DFT results

With DFT-HSE06, we obtain for trigonal CuAuTe2 (space group P3m1, No. 156) a min. optical phonon freq. at Γ (imag. as negative) of 40.50 1/cm. Calculations on a random alloy of Cr0.5Zr0.5N (space group Fm-3m) with DFT-r2SCAN yield a V/N of 10.7 Å3/atom. With r2SCAN+rVV10, we obtain for cubic Cr4GeTe8 (space group F-43m, No. 216) a mean Bader atomic volume of chromium of 12.2 Å^3, a mean Bader atomic volume of germanium of 22.8 Å^3 and a mean Bader atomic volume of tellurium of 36.0 Å^3. Calculations on rhombohedral MoIr (space group R-3m, No. 166) with MS0 yield an enthalpy of formation of -0.11 eV atom⁻¹. Calculations on antiperovskite manganese nickel nitride with DFT-r2SCAN yield a max. atomic-sphere spin moment m_s of 3.08 μ_B. Calculations on a (100) thin film of Pt2ZnGa2 (about 14 Å thick (on the ordered crystal's own axes), with Sn for the outermost Ga) with DFT-HSE06 yield a calculated bandgap of 0.00 eV. Calculations on orthorhombic BaZn2Sb2 (space group Pnma, No. 62) with r2SCAN+rVV10 yield a calculated smallest direct gap of 0.07 eV and a calculated band gap in the presence of spin-orbit coupling of 0.00 eV. Calculations on rhombohedral CaSb2TiO6 (space group R3, No. 146) with MACE-MPA-0 (machine-learned potential) yield a V/N of 15.6 Å3/atom.